First-principles data

half-Heusler DyPdBi, point defect Va$_{Pd}$, in the growth that favours it most; r²SCAN with HSE06 band edges; defect formation energy at mid-gap: 0.47 eV
Na$_{2}$MgSi$_{5}$O$_{12}$ clinopyroxene, point defect P$_{Si}$, site 4g at 0.2 0.34 0.46, in the growth that favours it most; r²SCAN with HSE06 band edges; defect formation energy at mid-gap: 0.78 eV
hexagonal Y(OH)3 (P63/m), O vacancy, in the growth that favours it most; r²SCAN with HSE06 band edges (remark: further charges may be stable); defect formation energy at mid-gap: 2.02 eV
antimony thiophosphate (SbPS$_{4}$) (P$\bar{1}$, no. 2), point defect H$_{i}$, in the growth that favours it most; r²SCAN+rVV10 with HSE06 band edges; defect formation energy at mid-gap: 1.18 eV
RbBaScSi3O9 (P21/c), Rb on Ba's site, in the growth that favours it most; r²SCAN with HSE06 band edges (remark: further charges may be stable); defect formation energy at mid-gap: -0.94 eV
kesterite Ag$_{2}$ZnSnTe$_{4}$, point defect Sr$_{Ag}$, site 2c at 0 0.5 0.25, in the growth that favours it most; r²SCAN+rVV10 with HSE06 band edges; defect formation energy at mid-gap: 1.55 eV
orthorhombic calcium silicon nitride, point defect S$_{N}$, site 8c at 0.15 0.72 0.04, in the growth that favours it most; r²SCAN with HSE06 band edges; defect formation energy at mid-gap: 2.81 eV
ScGeSbO$_{6}$ (P4$_{2}$nm, no. 102), point defect Cr$_{Sc}$, in the growth that favours it most; r²SCAN with HSE06 band edges (remark: further charges may be stable; Its formation energy is below zero at every Fermi level, so either the crystal takes up this defect in bulk, or a competing phase that would limit it isn't listed); defect formation energy at mid-gap: -0.31 eV
scandium tellurate (Sc$_{2}$TeO$_{6}$) (P4$_{2}$/mnm, no. 136), point defect Te$_{Sc}$, in the growth that favours it most; r²SCAN with HSE06 band edges (remark: further charges may be stable); defect formation energy at mid-gap: 1.08 eV
RhSbSe (P2$_{1}$3, no. 198), point defect Cl$_{Se}$, in the growth that favours it most; r²SCAN with HSE06 band edges (remark: further charges may be stable); defect formation energy at mid-gap: 0.67 eV
α-aluminum oxide (R$\bar{3}$c, no. 167), point defect La$_{Al}$, in the growth that favours it most; r²SCAN with HSE06 band edges; defect formation energy at mid-gap: 4.95 eV
Cu$_{2}$Al$_{2}$TeSe$_{3}$ (C2, no. 5), point defect Va$_{Cu}$, in the growth that favours it most; r²SCAN with HSE06 band edges; defect formation energy at mid-gap: -0.14 eV
2H-tin(IV) sulfide, point defect Sb$_{Sn}$, in the growth that favours it most; r²SCAN+rVV10 with HSE06 band edges; defect formation energy at mid-gap: 0.19 eV
hexagonal rubidium magnesium fluoride, point defect Sr$_{Rb}$, site 2b at 0 0 0.25, in the growth that favours it most; r²SCAN with HSE06 band edges (remark: further charges may be stable); defect formation energy at mid-gap: -2.04 eV
Na$_{3}$SiSe$_{4}$ (P2$_{1}$/c, no. 14), point defect P$_{Se}$, site 4e at 0.48 0.15 0.22, in the growth that favours it most; r²SCAN+rVV10 with HSE06 band edges; defect formation energy at mid-gap: 1.95 eV
titanium trisulfide (TiS$_{3}$) (P2$_{1}$/m, no. 11), point defect Br$_{S}$, site 2e at 0.74 0.25 0.45, in the growth that favours it most; r²SCAN+rVV10 with HSE06 band edges (remark: further charges may be stable); defect formation energy at mid-gap: 1.29 eV